DFT results

HSE06 predicts that BaSe₄SnSr [Ama2] has a computed Eg^dir of 2.86 eV, a computed SOC-corrected band gap of 2.72 eV and a computed lowest direct energy gap with spin–orbit effects of 2.72 eV.